According to DFT (PBEsol), SnCu5Y (space group Pnma) has a unit cell volume of 417.2 Å³ and a number of atoms in the cell of 28.